* ScSb$_{15}$Br$_{48}$ [No. 8], (021) surface plane: r2SCAN+rVV10 surface formation energy 0.2 J/m2
* GaCuSiSe$_{4}$ [No. 82], valence-band holes: r2SCAN with spin–orbit coupling largest ratio of power factor to scattering time at 300 K 39 ×10¹⁰ W/(m K² s), largest ratio of power factor to scattering time at 600 K 52 ×10¹⁰ W/(m K² s), largest ratio of power factor to scattering time at 900 K 52 ×10¹⁰ W/(m K² s)